Calculated properties

Compound	Symmetry	System	Method	Formation energy [eV]
Ca2AuCu	P4/mmm	neutral Ca vacancy, 32-atom cell, from the pure elements	DFT (r2SCAN)	1.9